Calculated properties

Sr2ZrO2S2 in I4/mmm | LDA | elastic constant C13: 34.58 GPa | elastic constant C33: 145.9 GPa | elastic constant C44: 37.52 GPa | Poisson's ratio ν_H in the Hill approximation: 0.249 | aggregate compressional wave velocity V_P: 6.143 km/s | transverse wave speed c_T in a polycrystalline solid: 3.551 km/s
AgAlTe2 in P-4m2 | rVV10 | elastic constant C13: 37.41 GPa | elastic constant C33: 59.52 GPa | elastic constant C44: 18.42 GPa | Poisson's ratio ν_H in the Hill approximation: 0.353 | aggregate compressional wave velocity V_P: 3.519 km/s | transverse wave speed c_T in a polycrystalline solid: 1.679 km/s
Rb2AuBr in R3m | PBEsol | elastic constant C13: 9.36 GPa | elastic constant C33: 23.80 GPa | elastic constant C44: 8.84 GPa | Poisson's ratio ν_H in the Hill approximation: 0.315 | aggregate compressional wave velocity V_P: 2.049 km/s | transverse wave speed c_T in a polycrystalline solid: 1.066 km/s
MnCo4Pd4 in I4/mmm | PBEsol | elastic constant C13: 165.9 GPa | elastic constant C33: 230.7 GPa | elastic constant C44: 110.2 GPa | maximum local spin moment: 3.550 μ_B | Poisson's ratio ν_H in the Hill approximation: 0.331 | aggregate compressional wave velocity V_P: 5.272 km/s
Ti2BTe in R-3m | PBEsol | elastic constant C13: 82.33 GPa | elastic constant C33: 230.1 GPa | elastic constant C44: 93.51 GPa | intraband plasma frequency ω_p (isotropic average): 3.848 eV | basal-plane Drude plasma energy ħω_p: 4.479 eV | c-axis unscreened plasma energy: 2.074 eV
RbCu3Se2 in P-3m1 | PBEsol | elastic constant C13: 13.96 GPa | elastic constant C33: 17.83 GPa | elastic constant C44: 16.88 GPa | Poisson's ratio ν_H in the Hill approximation: 0.263 | aggregate compressional wave velocity V_P: 2.673 km/s | transverse wave speed c_T in a polycrystalline solid: 1.516 km/s
NiAuAgIn in I-4m2 | PBEsol | elastic constant C13: 132.4 GPa | elastic constant C33: 173.1 GPa | elastic constant C44: 50.75 GPa | Poisson's ratio ν_H in the Hill approximation: 0.398 | aggregate compressional wave velocity V_P: 3.834 km/s | transverse wave speed c_T in a polycrystalline solid: 1.579 km/s
Al3As2Sb in P3m1 | PBEsol | elastic constant C13: 34.53 GPa | elastic constant C33: 127.0 GPa | elastic constant C44: 30.39 GPa | Poisson's ratio ν_H in the Hill approximation: 0.271 | empirically estimated Vickers hardness: 5.254 GPa | aggregate compressional wave velocity V_P: 5.320 km/s
Fe6GaIn in P4/mmm | r²SCAN | elastic constant C13: 128.7 GPa | elastic constant C33: 169.7 GPa | elastic constant C44: 112.2 GPa | maximum local spin moment: 2.695 μ_B | Poisson's ratio ν_H in the Hill approximation: 0.342
Ag2Cu2TiS4 in I-42m | HISS | elastic constant C13: 42.78 GPa | elastic constant C33: 81.33 GPa | elastic constant C44: 17.32 GPa | Poisson's ratio ν_H in the Hill approximation: 0.324 | aggregate compressional wave velocity V_P: 4.280 km/s | transverse wave speed c_T in a polycrystalline solid: 2.183 km/s
Ba2PdSe in R-3m | PBEsol | elastic constant C13: 27.98 GPa | elastic constant C33: 55.60 GPa | elastic constant C44: 24.71 GPa | Poisson's ratio ν_H in the Hill approximation: 0.288 | aggregate compressional wave velocity V_P: 3.279 km/s | transverse wave speed c_T in a polycrystalline solid: 1.790 km/s
BeZnGeSiAs4 in I-4 | HSE06 | elastic constant C13: 51.51 GPa | elastic constant C33: 128.4 GPa | elastic constant C44: 65.43 GPa | Poisson's ratio ν_H in the Hill approximation: 0.221 | aggregate compressional wave velocity V_P: 5.547 km/s | transverse wave speed c_T in a polycrystalline solid: 3.318 km/s
Na2CdSTe in P3m1 | rVV10 | elastic constant C13: 16.65 GPa | elastic constant C33: 36.61 GPa | elastic constant C44: 13.87 GPa | Poisson's ratio ν_H in the Hill approximation: 0.293 | aggregate compressional wave velocity V_P: 3.433 km/s | transverse wave speed c_T in a polycrystalline solid: 1.859 km/s
Rb6Au4BrCl in I4/mmm | HSE06 | elastic constant C13: 6.64 GPa | elastic constant C33: 27.93 GPa | elastic constant C44: 6.14 GPa | Poisson's ratio ν_H in the Hill approximation: 0.259 | aggregate compressional wave velocity V_P: 2.069 km/s | transverse wave speed c_T in a polycrystalline solid: 1.180 km/s
MgBeZn4Te6 in P3m1 | PBEsol | elastic constant C13: 28.48 GPa | elastic constant C33: 93.36 GPa | elastic constant C44: 18.11 GPa | Poisson's ratio ν_H in the Hill approximation: 0.303 | aggregate compressional wave velocity V_P: 3.839 km/s | transverse wave speed c_T in a polycrystalline solid: 2.040 km/s
ZrMgSi in P-6m2 | PBEsol | elastic constant C13: 83.32 GPa | elastic constant C33: 90.28 GPa | elastic constant C44: 64.17 GPa | intraband plasma frequency ω_p (isotropic average): 4.333 eV | basal-plane Drude plasma energy ħω_p: 2.863 eV | c-axis unscreened plasma energy: 6.320 eV
CsCdP in P6_3/mmc | PBEsol | elastic constant C13: 9.75 GPa | elastic constant C33: 43.23 GPa | elastic constant C44: 13.51 GPa | Poisson's ratio ν_H in the Hill approximation: 0.241 | aggregate compressional wave velocity V_P: 3.473 km/s | transverse wave speed c_T in a polycrystalline solid: 2.028 km/s
CaZnOTe in P63mc | PBEsol | elastic constant C13: 29.52 GPa | elastic constant C33: 77.45 GPa | elastic constant C44: 21.43 GPa | Poisson's ratio ν_H in the Hill approximation: 0.292 | aggregate compressional wave velocity V_P: 4.277 km/s | transverse wave speed c_T in a polycrystalline solid: 2.318 km/s
CdPt2Al in P4/mmm, at the lattice parameters of MgPt2Al | PBEsol | elastic constant C13: 197.4 GPa | elastic constant C33: 284.8 GPa | elastic constant C44: 85.90 GPa | Poisson's ratio ν_H in the Hill approximation: 0.374 | aggregate compressional wave velocity V_P: 4.512 km/s | transverse wave speed c_T in a polycrystalline solid: 2.024 km/s